{"formula": "C1 O2 Zr6", "sg": "P-31m", "xc": "vdW-DF3-opt1", "unit cell volume [Å³]": 143.4, "number of atoms in the cell": 9, "volume per atom [Å³]": 15.93}